DFT results

tetragonal CaCuO2 (P4/mmm, tetragonal)
functional: r2SCAN+rVV10
N(E) within ~0.2 eV of EF: 0.171 states/eV per atom
Fermi velocity averaged over the Fermi surface: 6.843 10⁵ m/s

orthorhombic WMo2 (Cmme, orthorhombic), using the NbMo2 cell parameters
functional: HSE
N(E) within ~0.2 eV of EF: 0.400 states/eV per atom